With r²SCAN, we obtain for CO2 (carbon dioxide) (Pna21) a lowest Γ-point phonon frequency excluding acoustic modes (imaginary reported as negative) of 276.4 cm-1, an average linear thermal expansion coefficient at 300 K of 4.574 ppm/K, a mode-averaged Grüneisen parameter at T = 300 K of 0.822, a C_P(T = 300 K) of 33.45 J/(mol K) and an entropy at 298.15 K of 21.510 J/(mol K).
With PBEsol+DMFT, we obtain for ordered Hf2.5Ti1.5Mo3 (Pm) a Sommerfeld coefficient of 26.110 mJ/(mol K²).
Calculations on ZnSe (zinc(II) selenide) (R3m) with r²SCAN yield a C_V at 50 K of 16.4 J/(mol K), a C_V at 100 K of 33.2 J/(mol K), a C_V at 200 K of 44.4 J/(mol K), a C_V at 298 K of 47.4 J/(mol K), a C_V at 600 K of 49.2 J/(mol K) and a C_V at 1000 K of 49.6 J/(mol K). As measured, ZnSe (F-43m) has a heat capacity of 51.4 J/(mol K).
Calculations on zincblende indium(III) antimonide (InSb) with GGA-PBEsol yield an average linear thermal expansion coefficient at 300 K of 5.148 ppm/K, a mode-averaged Grüneisen parameter at T = 300 K of 0.571, a C_P(T = 300 K) of 48.50 J/(mol K) and an entropy at 298.15 K of 88.80 J/(mol K). In experiments on it, the linear thermal expansion coefficient is 4.9 10⁻⁶/K (zincblende, 300 K), the Grüneisen parameter is 0.5 (298 K), the heat capacity is 49.6 J/(mol K) (300 K, listed as cv) and the standard entropy is 86.2 J/(mol K) (298.15 K).
Calculations on Ba12SrAg5 (Immm) with r²SCAN yield an energy above the convex hull of 26 meV/atom, a cohesive energy (E_coh) of 2.39 eV per atom, an electronic density of states at the Fermi level N(E_F) of 0.92 per eV per atom, a bare Sommerfeld coefficient of 39.1 mJ/(mol K²) and a volumetric mass density of 4.30 g/cm³.
Calculations on HfTiTaPd (P4mm) with r²SCAN yield an energy above the convex hull of 53 meV/atom, a cohesive energy (E_coh) of 6.09 eV per atom, an electronic density of states at the Fermi level N(E_F) of 0.87 per eV per atom, a bare Sommerfeld coefficient of 8.16 mJ/(mol K²), a volumetric mass density of 12.08 g/cm³ and an E_form (SOC) of -0.315 eV per atom.
With r²SCAN, we obtain for Ca4AuN2 (Cmcm) an energy above the convex hull of 83 meV/atom, a cohesive energy (E_coh) of 3.89 eV per atom, an electronic density of states at the Fermi level N(E_F) of 0.25 per eV per atom, a bare Sommerfeld coefficient of 4.20 mJ/(mol K²), a volumetric mass density of 4.52 g/cm³ and an E_form (SOC) of -0.841 eV per atom.
Calculations on LaCo2Ru (R-3m) with r²SCAN yield an energy above the convex hull of 103 meV/atom, a cohesive energy (E_coh) of 4.94 eV per atom, an electronic density of states at the Fermi level N(E_F) of 0.78 per eV per atom, a bare Sommerfeld coefficient of 7.32 mJ/(mol K²) and a volumetric mass density of 7.83 g/cm³.